Computed values

Pt2CoNiAl6 [Pm] / GGA-PBEsol / conventional cell volume (Z = 1) 146.8 Å³